First-principles data

DFT (r2SCAN) gives RuRh5B4 [C2/m] an elastic constant (C46) of 0.2 GPa. DFT (r2SCAN) gives Sc2ZrZn2 intermetallic [Cmcm] an elastic constant (C44) of 20.8 GPa, an elastic constant (C55) of 63.4 GPa and an elastic constant (C66) of 64.1 GPa. r2SCAN+rVV10 predicts that ZnCr2ZrSe6 [P2/m] has a volume of 22.2 Å³ per atom. r2SCAN+rVV10 gives C7H4Cl2O [P21] a calculated band gap of 2.98 eV.